When triclinic C14H13ClCuN2O6 (P-1) is calculated with r2SCAN+rVV10, the net magnetic moment is 1.00 μB/formula unit.